When LuAlBr6 (C2, no. 5) is calculated with rVV10, the unit cell volume (16 atoms) is 484.2 Å³ and the volume per atom is 30.26 Å³.
When 9R-ZnS (R3m) is calculated with DFT-LDA, the unit cell volume (hexagonal axes) is 336.8 Å³ and the number of formula units Z is 9.
We ran PET-OMat-S (machine-learned potential) on Sc2Pd2Pb (P4/mbm, no. 127) and found that its unit cell volume (10 atoms) is 199.4 Å³.
We ran DFT-LDA on Ag2SiSTe2 (Cmc2_1, no. 36) and found that its unit cell volume (24 atoms) is 608.7 Å³.